First-principles data

At the SCAN level, Pt2Co3AgAl6 in P-3m1 shows a calculated band gap Eg of 0.00 eV.
According to HSE06@PBE, germanium nitride in P31c ((0001) plane strained biaxially by +1%) has a calculated band gap Eg of 3.47 eV.
In the lab, PbGeO3 (phase not stated) shows an optical gap of 3.94 eV (powder, nanostructure, flower-like microstructures of nanorods 100-300 nm wide, optical absorption edge). At the HSE06 with spin-orbit coupling level, cubic perovskite lead metagermanate shows a calculated band gap Eg of 0.83 eV.
According to HSE06, Li2Tl2SiO4 in C2 has a calculated band gap Eg of 3.66 eV.
Measurements on SnS2 (P-3m1) find a band gap of 2.2 eV (CdI2 type, berndtite). At the r²SCAN+D3(BJ) level, berndtite (tin disulfide) in P-3m1 shows a calculated band gap Eg of 1.75 eV.
At the PBE level, Cs4PbMnS4 in I-4 shows a calculated band gap Eg of 0.42 eV.
At the HSE06@PBE level, a (10-10)-oriented surface of potassium aluminum molybdate in P-3m1 (t_film = 4.9 Å) shows a calculated band gap Eg of 2.01 eV.
At the r²SCAN+rVV10 level, TlGeBrF2 in P2_1/m shows a calculated band gap Eg of 3.28 eV.
At the HSE06 level, NaSH in P21/m shows a calculated band gap Eg of 4.52 eV.
According to HSEsol, K2SbCl6 in P-1 has a calculated band gap Eg of 1.08 eV.
According to HSE06 with spin-orbit coupling, Cs2BaSrBi2 in Pmn2_1 has a calculated band gap Eg of 1.05 eV.
According to r²SCAN+rVV10, bismuth uranate in P-3m1 has a calculated band gap Eg of 1.56 eV.
According to r2SCAN, Na3AgBi2O6 in C2 has a calculated band gap Eg of 1.49 eV.
According to PBE0@PBE, the (010) surface of Al2GeSiO7 in Cm (7.8 Å film) has a calculated band gap Eg of 5.55 eV.
At the r2SCAN level, Cs2MgPd3Tl4 in R-3m shows a calculated band gap Eg of 0.00 eV.
At the r²SCAN+D4 level, P6S19 in P1 shows a calculated band gap Eg of 1.89 eV.
At the HSE06 with spin-orbit coupling level, LuSCl in Pmmn shows a calculated band gap Eg of 3.81 eV.
According to DD-r²SCANH with spin-orbit coupling, La2NBr3 in Ibam has a calculated band gap Eg of 4.92 eV.
Experimentally, Nb3Sn (Pm-3n) has a band gap of 0 eV (A15, a metal, no gap). According to PBEsol, A15 Nb3Sn in Pm-3n has a calculated band gap Eg of 0.00 eV.
At the HSE06 level, Li3ScSb2 in P-3m1 shows a calculated band gap Eg of 0.00 eV.
According to HSE06, K21Na19Cl40 in Imm2 has a calculated band gap Eg of 6.33 eV.
According to HSE06, InGa2Se2S in P1 has a calculated band gap Eg of 1.82 eV.
According to PBE, TaCo2Al in P4/mmm (on the lattice of TaRu2Al) has a calculated band gap Eg of 0.00 eV.
At the r2SCAN level, Os2SbAsTe2 in P2_1 shows a calculated band gap Eg of 1.31 eV.
According to r²SCAN+rVV10, InB3N3Sb in Pmm2 (at 4 gigapascals) has a calculated band gap Eg of 0.00 eV.
Experiment gives unstrained Li3Sb (β, Fm-3m) a band gap of 1.25 eV. At the PBE level, Li3Sb in Fm-3m (+1% uniaxial strain along [111], other dimensions held) shows a calculated band gap Eg of 0.69 eV.
According to r2SCAN, SrIr2Pt2Si4 in P4_2mc has a calculated band gap Eg of 0.00 eV.
At the PBEsol level, AlBPSb in P3m1 (+2.4% uniaxial strain along [0001]) shows a calculated band gap Eg of 0.48 eV.
Experiment gives BAs (zincblende, F-43m) at ambient pressure a band gap of 1.82 eV. According to GW (G0W0 from PBE), cubic boron arsenide in F-43m (at 16 gigapascals) has a calculated band gap Eg of 1.67 eV.
At the DD-r²SCANH with spin-orbit coupling level, barium zincate in P3_121 shows a calculated band gap Eg of 5.03 eV.
According to PBEsol+D3, gold(I) sulfide in Pn-3m ((001) plane strained biaxially by +2%) has a calculated band gap Eg of 1.61 eV.
At the HSE06 level, RbBi2F7 in Pmmn shows a calculated band gap Eg of 5.45 eV.